DFT results

r²SCAN+rVV10 predicts that K1 Na2 Sb1 [Fm-3m] has an electron density of states mass of 0.14 m_e, an effective density of conduction states at 300 K of 1.3e+18 per cm³, a distance to the next conduction band of 1.56 eV, a hole mass of 0.90 m_e, a hole density of states mass of 1.7 m_e and an effective density of valence states at 300 K of 5.6e+19 per cm³.

r²SCAN+U+rVV10 predicts that Cl8 Mn2 Pb1 Tl1 [P-3] has an electron density of states mass of 0.32 m_e, an effective density of conduction states at 300 K of 4.6e+18 per cm³, a distance to the next conduction band of its spin of 4.50 eV, a distance to the conduction bottom of the other spin of 4.02 eV, a hole mass of 4.2 m_e and a hole density of states mass of 6.5 m_e.

r²SCAN+rVV10 gives Po2 Se1 Sr3 [P-3m1] an electron density of states mass of 0.94 m_e, an effective density of conduction states at 300 K of 2.3e+19 per cm³, a distance to the next conduction band of 1.31 eV, a hole mass of 0.60 m_e, a hole density of states mass of 0.97 m_e and an effective density of valence states at 300 K of 2.4e+19 per cm³.

r²SCAN+U+rVV10 gives Cl6 K3 Ti1 [P21/c] an electron density of states mass of 8.5 m_e, an effective density of conduction states at 300 K of 6.2e+20 per cm³, a distance to the next conduction band of its spin of 0.00 eV, a distance to the conduction bottom of the other spin of 0.61 eV, a hole mass of 25 m_e and a hole density of states mass of 7.9 m_e.

r2SCAN predicts that LiCaPaF8 [I-4] has an electron density of states mass of 45 m_e, an effective density of conduction states at 300 K of 7.6e+21 per cm³, a distance to the next conduction band of 0.04 eV, a hole mass of 12 m_e, a hole density of states mass of 23 m_e and an effective density of valence states at 300 K of 2.8e+21 per cm³.

r2SCAN predicts that Ba1 Cs1 Cu1 F6 [C2/m] has an electron density of states mass of 19 m_e, an effective density of conduction states at 300 K of 2e+21 per cm³, a distance to the next conduction band of its spin of 0.00 eV, a hole mass of 29 m_e, a hole density of states mass of 17 m_e and an effective density of valence states at 300 K of 1.7e+21 per cm³.

r2SCAN gives Al6 O12 Sr4 Te1 [I-43m] an electron density of states mass of 0.38 m_e, an effective density of conduction states at 300 K of 6e+18 per cm³, a distance to the next conduction band of 1.52 eV, a hole mass of 9.3 m_e, a hole density of states mass of 20 m_e and an effective density of valence states at 300 K of 2.3e+21 per cm³.

r2SCAN gives Ca1 Li2 O7 Ta2 [Cmcm] an electron density of states mass of 1.4 m_e, an effective density of conduction states at 300 K of 4.3e+19 per cm³, a distance to the next conduction band of 0.06 eV, a hole mass of 4.8 m_e, a hole density of states mass of 7.4 m_e and an effective density of valence states at 300 K of 5.1e+20 per cm³.